compound; symmetry; method; unscreened Drude plasma energy [eV]; lowest principal unscreened plasma frequency [eV]; lowest plasmon energy ħω_pl [eV]; solar absorptance of an opaque sample [%]; daylight transmittance of a 10 nm film [%]; hyperbolic spectral bandwidth Δ(ħω) [eV]
ScZrRu; C2/m; DFT (r2SCAN); 3.61; 3.27; 12.94; 41; 23; 0.00